hexagonal Zr2BS in #194 by r²SCAN (remark: metallic, and in good metals electrons carry most of the heat) -> electronic thermal conductivity LσT at room temperature (Wiedemann–Franz) 26 W/m-K, Pugh ratio (K/G) 1.38, longitudinal speed of sound 7.18 km/s, vt 4.36 km/s, Debye velocity 4.82 km/s, TD 563 K, minimum lattice thermal conductivity 1.4 W/m-K